* tetragonal VSc₂AsO₈ (No. 82): CHGNet 0.3.0 (machine-learned potential) (remark: without LO-TO splitting) top zone-centre optical mode 766 1/cm